DFT results

GGA-PBE predicts that intermetallic Zr2Fe (I4/mcm, tetragonal) has a cell volume of 224.3 Å³, a number of formula units Z of 4 and a volume per atom of 18.69 Å³. r2SCAN meta-GGA predicts that wurtzite MgTe (P63mc) has a unit cell volume of 135.2 Å³ and a number of formula units Z of 2. r2SCAN meta-GGA gives the lanthanum yttrium silicide La3Y2Si5 (Pnma, orthorhombic) a unit cell volume (40 atoms) of 965.6 Å³. r2SCAN meta-GGA gives intermetallic Ag3Zn5 (Cmmm, orthorhombic) a conventional cell volume of 242.6 Å³ and a number of atoms in the cell of 16. GGA-PBEsol predicts that Cu2ZnSiSe2Te2 (Fmm2, orthorhombic) has a cell volume V (32 atoms) of 748.0 Å³. LAK predicts that L12 Ni3Ge (Pm-3m) has a unit-cell volume (4 atoms) of 46.23 Å³. DFT-LDA predicts that the zirconium titanium oxide ZrTi3O8 (P-4m2, tetragonal) has a cell volume of 140.7 Å³, a number of atoms in the cell of 12 and a volume per atom of 11.73 Å³. r2SCAN meta-GGA gives La6Ni6P16S (Cm, monoclinic) a unit cell volume of 1060 Å³ and a number of atoms in the cell of 58. PET-OMat-S (machine-learned potential) predicts that intermetallic Hf3NbZn8 (P3m1, trigonal) has a volume of the conventional unit cell of 194.4 Å³ and a number of atoms in the cell of 12. r2SCAN meta-GGA predicts that CsCl-type CuY has a unit-cell volume (2 atoms) of 41.57 Å³. rMS-RPBEl gives the scandium selenide Sc2Se (I4/mmm, tetragonal) a unit cell volume (12 atoms) of 240.3 Å³. r2SCAN meta-GGA predicts that intermetallic ThV26 (Im-3m, cubic) has a conventional cell volume of 757.6 Å³ and a number of formula units Z of 2. PET-MAD-S 1.6+D3(BJ) (machine-learned potential) predicts that the rubidium potassium sodium antimonide RbKNaSb (P-3m1, trigonal) has a volume of the unit cell (Z = 2) of 308.0 Å³. PBEsol+D3(BJ)-ATM gives fcc elemental ruthenium a unit cell volume of 52.68 Å³ and a number of atoms in the cell of 4. GGA-PBE gives V4InC3 (P63/mmc) a volume of the conventional unit cell of 179.0 Å³ and a number of formula units Z of 2. r2SCAN meta-GGA gives the zirconium iron germanide ZrFe5Ge (Pmma, orthorhombic) a cell volume V (Z = 4) of 388.9 Å³. HSE06 hybrid DFT gives vanadium diboride (R-3m, rhombohedral) a unit cell volume (hexagonal axes) of 146.3 Å³, a number of atoms in the cell of 18 and a volume per atom of 8.130 Å³. r2SCAN meta-GGA gives intermetallic HfMoAl (Amm2, orthorhombic) a unit-cell volume of 420.2 Å³ and a number of atoms in the cell of 24. DFT-LDA gives intermetallic CaMg2Au2 (I4/mmm, tetragonal) a cell volume of 210.7 Å³, a number of atoms in the cell of 10 and a volume per atom of 21.07 Å³. PET-OMat-S+D3(BJ) (machine-learned potential) predicts that wurtzite InN (P63mc) has a cell volume V (Z = 2) of 63.00 Å³ and a volume per atom of 15.75 Å³. r2SCAN+U predicts that Ca3Mn2Si4O14 (C2/c, monoclinic) has a volume of the conventional unit cell (Z = 4) of 1088 Å³ and a volume per atom of 11.83 Å³. GGA-PBEsol predicts that the magnesium copper arsenide MgCuAs (P3m1, trigonal) has a unit cell volume of 108.6 Å³ and a number of atoms in the cell of 6. PET-OMat-S (machine-learned potential) gives Ru8Cu (I4/mmm) a volume of the unit cell (Z = 2) of 246.1 Å³. r2SCAN meta-GGA gives the rubidium mercury oxide Rb2HgO2 (R-3m, rhombohedral) a conventional cell volume (hexagonal axes) of 450.0 Å³, a number of atoms in the cell of 15 and a volume per atom of 30.00 Å³.